{"formula": "Ti₁₀Sn₆Sb", "sg": "P3̄1m", "xc": "r²SCAN", "net spin moment [μ_B/atom]": 0.0}
{"formula": "B-Nb₂O₅", "sg": "C2/c", "case": "Sn on the Nb site", "xc": "r²SCAN with HSE06 band edges", "unpaired electron count at charge +1": 0.00, "unpaired electron count at charge 0": 1, "unpaired electron count at charge -1": 0.00}
{"formula": "ZrV3O9", "sg": "Cc", "xc": "r²SCAN+U", "volumetric mass density [g/cm^3]": 2.92, "E_compound − E_competing phases [meV per atom]": 50}
{"formula": "GaAs(100) on top of NiO(100)", "xc": "r²SCAN+rVV10", "separation work [J m⁻²]": 1.12, "shortest distance across the interface [Å]": 1.95, "potential step due to the interface dipole [eV]": 0.79}
{"formula": "Ba3InSe4Br", "sg": "I4/mcm", "case": "at 300 K", "xc": "r²SCAN+rVV10", "lattice component of thermal conductivity (κl) [W/mK]": 0.52, "lattice thermal conductivity κl in the absence of isotopic disorder [W/mK]": 0.53, "lattice thermal conductivity at a grain size of 100 nm [W/mK]": 0.48, "thermal diffusivity due to phonons [mm²/s]": 0.40, "volumetric heat capacity at constant volume [MJ/(m³ K)]": 1.29, "specific-heat-weighted anharmonic phonon linewidth in percent of frequency": 6.2}
{"formula": "γ-Ge3N4", "sg": "Fd-3m", "experiment": "Ge3N4 (phase not stated): formation enthalpy -65.3 kJ/mol (298 K)", "xc": "r²SCAN", "remark": "doubtful: two programs disagree under PBEsol", "enthalpy of formation [eV/atom]": -0.1}
{"formula": "Mg₃BN₃", "sg": "P4/mmm", "case": "-1% (001) biaxial strain", "xc": "rMGGAC", "calculated band gap [eV]": 0.9}
{"formula": "CrAm₂SbO₇", "sg": "Imma", "xc": "r²SCAN+U", "magnitude of the Sb quadrupole coupling constant [MHz]": 156, "highest-frequency Sb NQR line [MHz]": 45.9}
{"formula": "La₂ZnSnS₅", "sg": "Cmc2₁", "xc": "HSE06 with spin–orbit coupling", "σ/τ at zero doping and T = 600 K [×10¹⁸ per Ω m s]": 0.00014, "σ/τ at zero doping and T = 900 K [×10¹⁸ per Ω m s]": 0.0088}
{"formula": "Cr₃N", "sg": "C222₁", "xc": "r²SCAN", "plasma frequency [eV]": 2.51, "rms Fermi velocity ⟨v_F²⟩^(1/2) [×10⁵ m/s]": 2.61, "ρλ [×10⁻¹⁶ Ω m²]": 22.2, "minimum plasma energy ħω_p [eV]": 1.19, "largest principal value of ωp [eV]": 2.97, "ρλ product along the best axis [×10⁻¹⁶ Ω m²]": 15.8}
{"formula": "ZrTaGaC", "sg": "P6̄m2", "xc": "r²SCAN", "remark": "metallic, and in good metals electrons carry most of the heat", "B/G": 1.64, "longitudinal elastic wave velocity (vl) [km/s]": 5.74, "speed of sound (transverse waves) [km/s]": 3.33, "mean acoustic wave velocity [km/s]": 3.69, "Debye temperature [K]": 442, "minimum lattice contribution to the thermal conductivity [W/mK]": 1.1}
{"formula": "MgZn₂(AsO₄)₂", "sg": "P2₁/c", "case": "Li on the Mg site", "xc": "r²SCAN with HSE06 band edges", "remark": "further charges may be stable", "ZPL position for electron capture by a center of charge 0 [eV]": 3.38, "relaxation energy for electron capture in charge state 0 [eV]": 1.02, "⟨ħω⟩ (e⁻ capture, initial q = 0) [meV]": 66, "lower bound on the Huang–Rhys factor S for electron capture in charge state 0": 15.4, "classical barrier for nonradiative electron capture in the 0 charge state [eV]": 1.36, "luminescence band maximum for radiative capture of an electron by the defect with charge 0 [eV]": 2.36}